First-principles data

amorphous Ta58Y34Zr8 oxide by r2SCAN+rVV10 (remark: a learned potential made the glass) -> density 7.089 g/cm³, Young's modulus 110.698 GPa, mean coordination of the cations 6.255, mean bond length 2.117 Å, formation energy -3.368 eV/atom
a-Hf–Al–Si–O (13.8 at.% Hf, 12 at.% Al, 9.5 at.% Si and 64.7 at.% O) by r2SCAN+rVV10 (remark: a learned potential made the glass) -> density 5.569 g/cm³, Young's modulus 125.406 GPa, mean coordination of the cations 5.127, mean bond length 1.916 Å, formation energy -3.327 eV/atom
amorphous FeNiZr alloy (atomic ratio Fe:Ni:Zr = 69:21:10) by DFT (r2SCAN) (remark: a learned potential made the glass) -> density 7.78 g/cm³
AuSbF2 (space group C2) by r2SCAN+rVV10 -> density 8.52 g/cm³, energy above competing phases 37 meV/atom, cohesive energy 3.74 eV/atom, states at Fermi level 0.12 per eV per atom
Zr2Sb (space group #139) by r2SCAN+rVV10 -> density 7.49 g/cm³, energy above competing phases -28 meV/atom, cohesive energy 5.69 eV/atom, states at Fermi level 0.64 per eV per atom
Mg2Ir5AlB2 (space group #127) by DFT (r2SCAN) -> density 13.68 g/cm³, energy above competing phases -55 meV/atom, cohesive energy 6.15 eV/atom, states at Fermi level 0.25 per eV per atom
Hg4Se3S (space group #115) by r2SCAN+rVV10 -> density 7.91 g/cm³, energy above competing phases 32 meV/atom, cohesive energy 1.99 eV/atom, states at Fermi level 0.01 per eV per atom
HfWO4 (space group P21/c), no spin by DFT (r2SCAN) -> density 10.11 g/cm³, cohesive energy 7.21 eV/atom, states at Fermi level 0.068 per eV per atom
TiSi2O5 (space group #2) by r2SCAN+U -> density 2.88 g/cm³, energy above competing phases 68 meV/atom
HfMo2Si2C5 (space group P3m1) by DFT (r2SCAN) -> density 6.550 g/cm³, mean distance to the nearest neighbour 1.960 Å, lattice constant a 3.210 Å, lattice constant c 13.82 Å, mean distance from the Hf site to its 4 nearest neighbours 2.122 Å
Mn8Al9Ge7 (space group P4mm) by DFT (r2SCAN) -> density 5.55 g/cm³, energy above competing phases 34 meV/atom, cohesive energy 3.74 eV/atom, states at Fermi level 0.30 per eV per atom
AlTi4N5 (space group #166) by DFT (LDA) -> density 5.38 g/cm³, energy above competing phases 42 meV/atom, states at Fermi level 0.31 per eV per atom
W2N3Cl3 (space group #6) by r2SCAN+rVV10 -> density 6.392 g/cm³, mean distance to the nearest neighbour 2.064 Å, lattice constant a 5.042 Å, lattice constant b 3.100 Å, lattice constant c 8.589 Å, β of the conventional cell 93.02 °
Nb2VO5 (space group #29) by r2SCAN+U -> density 5.71 g/cm³, energy above competing phases -8 meV/atom
amorphous As20Te53S27 by r2SCAN+rVV10 (remark: a learned potential made the glass) -> density 4.80 g/cm³
Ca2LaGa4 (space group #71) by DFT (r2SCAN) -> density 4.66 g/cm³, energy above competing phases -1 meV/atom, cohesive energy 3.44 eV/atom, states at Fermi level 0.50 per eV per atom
amorphous ZrAlB alloy (atomic ratio Zr:Al:B = 63:13:24) by DFT (r2SCAN) (remark: a learned potential made the glass) -> density 5.805 g/cm³, mean coordination 11.543, mean bond length 2.930 Å, formation energy -0.255 eV/atom
InNbTeO5(TeO3) (space group #29) by DFT (r2SCAN) -> density 6.10 g/cm³, energy above competing phases -7 meV/atom, cohesive energy 4.80 eV/atom
LiLu2TaO6 (space group #31) by DFT (r2SCAN) -> density 8.24 g/cm³, energy above competing phases 8 meV/atom, cohesive energy 6.93 eV/atom
amorphous As32Ge22Se38.2Te7.8 by a learned potential -> density 4.463 g/cm³, number density 33.561 atoms/nm³, mean coordination 2.783
CaCoAsH (space group P4/nmm) by DFT (r2SCAN) -> density 4.89 g/cm³, energy above competing phases 7 meV/atom, cohesive energy 3.68 eV/atom, states at Fermi level 0.29 per eV per atom
TaTe2 (space group #12), non-spin-polarized by r2SCAN+rVV10 -> density 9.09 g/cm³, cohesive energy 4.86 eV/atom, states at Fermi level 0.45 per eV per atom [expt.: TaTe2 (monoclinic, C2/m): density 9.4 g/cm³ (298 K)]
SrB4O7 (space group #31) by DFT (r2SCAN) -> density 4.01 g/cm³, energy above competing phases -24 meV/atom, cohesive energy 6.69 eV/atom [expt.: density 4.01 g/cm³ (orthorhombic, single crystal)]
Ga4SnO7 (space group #31) by DFT (r2SCAN) -> density 4.84 g/cm³, energy above competing phases 95 meV/atom, cohesive energy 4.75 eV/atom
MgZrN2 (space group #156) by DFT (r2SCAN) -> density 4.69 g/cm³, cohesive energy 5.76 eV/atom
amorphous Ti67Hf23Si10 oxide by r2SCAN+rVV10 (remark: a learned potential made the glass) -> density 5.114 g/cm³, Young's modulus 123.934 GPa, mean coordination of the cations 5.655, mean bond length 1.961 Å, formation energy -3.351 eV/atom
amorphous Mg44Si38Al18 oxide by a learned potential -> density 2.678 g/cm³, number density 80.083 atoms/nm³, mean coordination of the cations 4.395
HfZnNiAl (space group F-43m) by DFT (r2SCAN) -> density 9.299 g/cm³, mean distance to the nearest neighbour 2.674 Å, lattice constant a 6.174 Å, mean distance from the Zn site to its 8 nearest neighbours 2.674 Å
Al3SbP2 (space group #115) by r2SCAN+rVV10 -> density 3.18 g/cm³, energy above competing phases 63 meV/atom, cohesive energy 4.03 eV/atom
Ti3Be4Si4 (space group #71) by DFT (r2SCAN) -> density 3.61 g/cm³, energy above competing phases 134 meV/atom, cohesive energy 4.71 eV/atom, states at Fermi level 0.46 per eV per atom
NiIn3O6 (space group #54) by r2SCAN+U -> density 6.81 g/cm³, energy above competing phases 79 meV/atom
CaTi2Au3 (space group #123) by DFT-PBEsol -> density 10.80 g/cm³, mean distance to the nearest neighbour 2.820 Å, lattice constant a 3.328 Å, lattice constant c 10.09 Å, mean distance from the Au site to its first shell of neighbours 2.891 Å